At the HSE06 + SOC level, p-type carriers in orthorhombic BiSbO₃ (Pnnm, orthorhombic) shows a Seebeck coefficient at 600 K and a carrier concentration of 1e+18 cm⁻³ of 785 μV K⁻¹, a Seebeck coefficient at 600 K and a carrier concentration of 1e+19 cm⁻³ of 587 μV K⁻¹, a Seebeck coefficient at 600 K and a carrier concentration of 1e+20 cm⁻³ of 389 μV K⁻¹ and a Seebeck coefficient at 600 K and a carrier concentration of 1e+21 cm⁻³ of 198 μV K⁻¹.